Simulation summary

TaTe2 in Pa-3, cubic by DFT-LDA (remark: doubtful: it includes the strain energy of another functional's geometry) -> energy difference ΔE with respect to the octahedral 1T phase 356.5 meV per atom